Computed values

Ga2Sr3As4 [#12]
functional: AM05
remark: doubtful: it includes the strain energy of another functional's geometry
E_f: -0.88 eV per atom

PtCoCa2O6 [#2]
functional: r²SCAN+U
net magnetic moment μ: 0.00 μB per atom

cubic PbSe(100) on a cubic CoO(100) substrate
functional: r²SCAN+rVV10
work of separation W_sep: 0.879 J/m²
shortest film–substrate distance: 2.75 Å
interfacial dipole energy: -0.250 eV

IrLiRb2I6 [#164], at 2 GPa
functional: RS-DDH
theoretical lowest direct bandgap: 3.115 eV

NaCl-type MnN
functional: r2SCAN
N(E_F): 0.30 per eV per atom

VZn2O4 [#12]
functional: r²SCAN+U
Curie temperature (Tc): 13 K
mean-field ordering temperature: 41 K
θ_CW: 41 K
spin wave (SW) bandwidth W_SW: 47 meV
spin-wave exchange stiffness D: 19 meV Å²
exchange stiffness: 0.11 pJ/m

SnRhFeHf [#216]
functional: r2SCAN
Re ε_r at 633 nm wavelength: 5.3
ε_2 at 633 nm: 12

Ga3AlP2As2 [Fmm2], +1% biaxial strain in the (100) plane
functional: PET-MAD-S 1.6+D3(BJ) (machine-learned potential)
volume per atom: 21.5 Å3/atom

Ca5Ba2 [#166]
functional: r2SCAN
shear elastic modulus: 8.0 GPa
elastic modulus: 20.1 GPa
Poisson's ratio σ: 0.26
calculated density: 2.34 g/cc
bulk modulus: 13.8 GPa
universal anisotropy: 3.3

GaNiCo2 [#216]
functional: HSEsol
remark: without LO-TO splitting
top zone-centre optical mode: 256 cm⁻¹

Na4P4O8N4H4·2H2O(100) surface [#15], top layer half a plane of Na2H2, then O
functional: r2SCAN
surface energy γ: 0.40 J/m²

CuHg2GaTe4 [I-4], (102) surface, ending in half a plane of Te over CuHg2GaTe3
functional: r²SCAN+rVV10
mean surface excess energy per unit area: 0.44 J/m²
mean surface stress (f_xx + f_yy)/2 (tension positive): 0.3 N/m